Calculations on triclinic AgAlSi$_{3}$O$_{8}$ in P$\bar{1}$ with r2SCAN meta-GGA yield a per-axis u$_{rms}$ of Ag at T = 0 K of 5.4 pm and a per-axis u$_{rms}$ of Ag at room temperature of 17.2 pm.

With r2SCAN meta-GGA, we obtain for hexagonal diamond silicon a per-axis u$_{rms}$ of Si at T = 0 K of 4.8 pm and a per-axis u$_{rms}$ of Si at room temperature of 7.6 pm.